## BaSrMn3As4 (space group Amm2, #38)
r²SCAN results
crystal density: 5.41 g/cm^3
ΔE vs. competing phases: -6 meV per atom
cohesive energy: 3.75 eV per atom

## BaCaAsH (space group P-6m2)
PBE results
crystal density: 4.13 g/cm^3
ΔE vs. competing phases: 18 meV per atom
cohesive energy: 3.18 eV per atom

## Ni5In2Si6O20 (space group P-1, #2)
r²SCAN+U results
crystal density: 4.94 g/cm^3
ΔE vs. competing phases: 51 meV per atom

## Li3N (space group Pm-3n, #223)
r²SCAN results
crystal density: 1.84 g/cm^3
ΔE vs. competing phases: 194 meV per atom
cohesive energy: 2.63 eV per atom
experiment: Li3N (P6/mmm): density = 1.27 g/cm³

## rocksalt TiN (space group Fm-3m, #225), -1.2% axial strain in the [110] direction
PBEsol results
crystal density: 5.566 g/cm^3
average nearest-neighbor distance: 2.094 Å
shortest Ti–neighbor distance in the first coordination shell: 2.094 Å
maximum distance from Ti to its first-shell neighbors: 2.106 Å
average lateral strain: 0.297 %
experiment: unstrained TiN (Fm-3m): density = 5.3 g/cm³

## Sc4NiPt6Ga6 (space group Im-3m, #229)
r²SCAN results
crystal density: 11.09 g/cm^3
ΔE vs. competing phases: 37 meV per atom
cohesive energy: 5.23 eV per atom
electronic DOS g(EF): 0.28 per eV per atom

## PaBeGe (space group P63/mmc, #194)
r²SCAN results
crystal density: 9.69 g/cm^3
ΔE vs. competing phases: -75 meV per atom
cohesive energy: 5.15 eV per atom
electronic DOS g(EF): 0.73 per eV per atom

## Mn3CoSb2Te2 (space group P2/m, #10)
r²SCAN+rVV10 results
crystal density: 7.11 g/cm^3
ΔE vs. competing phases: 144 meV per atom
cohesive energy: 3.48 eV per atom
electronic DOS g(EF): 0.34 per eV per atom